| Crystal | Symmetry | System | Theory | Depth of the O K edge's first peak under the conduction band by the Bethe-Salpeter equation [eV] | Linear dichroism of the O K edge [Mb] |
|---|---|---|---|---|---|
| KDy(CO3)2 | C2/c | element: O, site: O2 | BSE on r2SCAN | 3.4 | 4.39 |